Simulation summary

1. Ba3SrC6 (Pm, monoclinic): DFT-HSE06 theoretical electronic band gap 1.4 eV
2. Sr10Mg5W2Mo3O30 (C2/m, monoclinic): DFT-HSE06 theoretical electronic band gap 3.6 eV
3. PbSe (Pm-3m, cubic), at 6 GPa: DFT-HSE06 theoretical electronic band gap 0.0 eV [measured: PbSe (cubic, Fm-3m) at ambient pressure: band gap = 0.28 eV (298 K)]
4. Heusler TiCu2Al, +2.4% biaxial strain in the (111) plane, other dimensions held: DFT (LDA) theoretical electronic band gap 0.0 eV